| Crystal | Space group | Method | Result |
|---|---|---|---|
| CoNiW$_{2}$O$_{8}$ | No. 12 | PBE+U | unit cell volume (Z = 4) 627.4 Å³ |
| ZrGe | Fm-3m | DFT-PBE | unit cell volume 164.6 Å³; number of formula units Z 4 |
| In$_{5}$P$_{3}$S$_{3}$ | No. 25 | PET-OMat-S (machine-learned potential) | unit cell volume (11 atoms) 304.2 Å³ |
| ordered Hg$_{0.4}$Zn$_{0.6}$Se$_{0.6}$Te$_{0.4}$ | No. 160 | Stillinger-Weber (force field) | unit cell volume (hexagonal axes) 804.8 Å³; number of atoms in the cell 30 |
| ScGaAlN$_{3}$ | No. 44 | DFT (LDA) | unit cell volume (12 atoms) 113.9 Å³ |
| Ta$_{3}$Ag | No. 123 | DFT (LDA) | unit cell volume (Z = 1) 67.97 Å³ |
| hexagonal GST147 | No. 164 | DFT (LDA) | unit cell volume (12 atoms) 365.3 Å³ |
| Mo4RhB4 | C2/m | DFT (r2SCAN) | unit cell volume (144 atoms) 1549 Å³ |